Compound	Symmetry	Theory	Result
SrCaRu2Si4	Pm	DFT (r2SCAN)	reflectance (450 nm) 43 %; reflectance (550 nm) 42 %; reflectance (633 nm) 40 %; reflectance (650 nm) 40 %
PbZnCd2Se2Te2	Cm	HISS	hole mass (harmonic mean over directions) 0.470 m_e; energy of mixing from PbCd3Se2Te2 and PbZn3Se2Te2 in the Cm structure -7.784 meV/atom